Formula  Space group  Case  Functional  Result
ordered CaRhFeAs0.5P1.5  C2  -  r2SCAN  density of states within about 0.4 eV of the Fermi energy 0.479 states/eV per atom; energy of mixing ΔE_mix (reference states: CaRhFeP2 and CaRhFeAs2, both in space group I-4m2) 4.142 meV/atom
YCu2InO4  P-3m1  valence-band holes  HSE06+SOC  maximum power factor per unit relaxation time (PF/τ) at 300 K 30 ×10¹⁰ W/(m K² s); maximum power factor per unit relaxation time (PF/τ) at 600 K 66 ×10¹⁰ W/(m K² s); maximum power factor per unit relaxation time (PF/τ) at 900 K 94 ×10¹⁰ W/(m K² s)
Sr6TiO8  Fm-3m  evaluated at temperature T = 300 K  r2SCAN  ω at 50% κ_ph accumulation (100 nm grains) 75 cm-1; ω at 90% κ_ph accumulation (100 nm grains) 221 cm-1
Ca3Ga2Sb4  Pnnm  121Sb Mössbauer parameters  r2SCAN+rVV10  mean IS (vs. InSb) 0.83 mm/s